DFT results

* monoclinic GaAuNb [P2₁/m]: r2SCAN average Bader volume per Nb atom 16.0 Å^3, average Bader volume per Au atom 19.6 Å^3, average Bader volume per Ga atom 15.2 Å^3
* monoclinic Ta₂La₅O₁₂ [C2/m]: r2SCAN average Bader volume per La atom 19.0 Å^3, average Bader volume per Ta atom 9.8 Å^3, average Bader volume per O atom 15.2 Å^3
* tetragonal HgCsCl₂ [I4/mmm]: r2SCAN+rVV10 average Bader volume per Cs atom 35.3 Å^3, average Bader volume per Hg atom 25.6 Å^3, average Bader volume per Cl atom 30.9 Å^3
* orthorhombic AgMgSc₃ [Cmcm]: r2SCAN average Bader volume per Sc atom 16.6 Å^3, average Bader volume per Mg atom 18.7 Å^3, average Bader volume per Ag atom 39.0 Å^3
* tetragonal Pd₂LaF₁₁ [I4/mcm]: r2SCAN average Bader volume per La atom 18.1 Å^3, average Bader volume per Pd atom 10.4 Å^3, average Bader volume per F atom 14.1 Å^3
* orthorhombic AuYBaTe₂Se [Cmcm]: r2SCAN+rVV10 average Bader volume per Ba atom 27.2 Å^3, average Bader volume per Y atom 15.9 Å^3, average Bader volume per Au atom 25.2 Å^3, average Bader volume per Te atom 39.8 Å^3, average Bader volume per Se atom 29.7 Å^3
* tetragonal BiAlAu₆ [P4/mmm]: r2SCAN average Bader volume per Au atom 21.8 Å^3, average Bader volume per Al atom 5.8 Å^3, average Bader volume per Bi atom 24.7 Å^3
* orthorhombic FeLiP₃O₉ [P2₁2₁2₁]: r2SCAN+U average Bader volume per Li atom 3.1 Å^3, average Bader volume per Fe atom 9.6 Å^3, average Bader volume per P atom 2.9 Å^3, average Bader volume per O atom 15.2 Å^3
* tetragonal NiCo₄Zr₅ [P4/mmm]: r2SCAN average Bader volume per Zr atom 14.5 Å^3, average Bader volume per Co atom 18.5 Å^3, average Bader volume per Ni atom 18.4 Å^3
* monoclinic PdRuLa₄ [C2/c]: r2SCAN average Bader volume per La atom 30.7 Å^3, average Bader volume per Ru atom 32.9 Å^3, average Bader volume per Pd atom 34.3 Å^3
* cubic MnCrWV [F4̄3m]: r2SCAN average Bader volume per V atom 10.0 Å^3, average Bader volume per W atom 17.4 Å^3, average Bader volume per Cr atom 11.6 Å^3, average Bader volume per Mn atom 12.6 Å^3
* Sn5Sb4As [I4/mmm]: r2SCAN+rVV10 average Bader volume per Sn atom 24.7 Å^3, average Bader volume per Sb atom 30.9 Å^3, average Bader volume per As atom 27.9 Å^3